At the rMGGAC level, AgInGa (space group Ima2, No. 46) (same cell size and shape as AgInSn) shows an average DOS within approximately ±0.2 eV of the Fermi level of 0.418 states/eV per atom.

At the DFT-r2SCAN level, Mg2SnSiN4 (space group I-42m) shows a vibrational frequency with the highest IR intensity of 732 cm^-1, an IR intensity of the most intense mode of 2775 km/mol, a summed IR intensity ΣI_IR of 7670 km/mol and a highest polar longitudinal optical phonon frequency of 864 cm^-1.